Computed values

Q: What does r2SCAN+rVV10 give for Cu$_{3}$TeI (Pmm2, #25)?
A: The unit cell volume is 112.7 Å³ and the number of formula units Z is 1.

Q: What does r2SCAN give for Co$_{4}$TiGe$_{6}$ (I$\bar{4}$2m, #121)?
A: The unit cell volume is 315.6 Å³ and the number of formula units Z is 2.

Task: estimate the PBEsol result for InAuAg$_{2}$ (Fm$\bar{3}$m, #225).
Answer: unit cell volume (16 atoms) 285.5 Å³ and volume per atom 17.84 Å³

Task: estimate the PET-OMAD-S (machine-learned potential) result for SnCd$_{2}$S$_{3}$ (Immm, #71).
Answer: unit cell volume (Z = 2) 250.8 Å³ and volume per atom 20.90 Å³

Q: What does r2SCAN give for La4CrGa12 (Im-3m)?
A: The unit cell volume is 717.7 Å³ and the number of formula units Z is 2.

Q: What does r2SCAN give for CuBa (P6$_{3}$/mmc, #194)?
A: The unit cell volume (8 atoms) is 287.6 Å³.

Q: What does r2SCAN give for Zn$_{2}$CuIrSc$_{4}$ (R$\bar{3}$m, #166)?
A: The unit cell volume (hexagonal axes, 24 atoms) is 420.5 Å³.

Task: estimate the r2SCAN+D3(BJ) result for NbTe2 (Pa-3).
Answer: unit cell volume (Z = 4) 319.9 Å³

Q: What does PBE give for CoZnAl (F-43m)?
A: The unit cell volume (Z = 4) is 178.2 Å³ and the volume per atom is 14.85 Å³.

Task: estimate the LAK result for Zr$_{2}$N (I4$_{1}$/amd, #141).
Answer: unit cell volume 203.3 Å³, number of formula units Z 4 and volume per atom 16.94 Å³

Q: What does HSE06 give for MoTaKO$_{6}$ (Cc, #9)?
A: The unit cell volume (36 atoms) is 571.7 Å³.

Q: What does r2SCAN+rVV10 give for Sn$_{2}$KCsO$_{3}$ (R$\bar{3}$m, #166)?
A: The unit cell volume (hexagonal axes) is 487.2 Å³, the number of atoms in the cell is 21 and the volume per atom is 23.20 Å³.